DFT results

Q: What does LDA give for Cs2NaAsF6 (Fm-3m, No. 225)?
A: The unit-cell volume (Z = 4) is 646.9 Å³.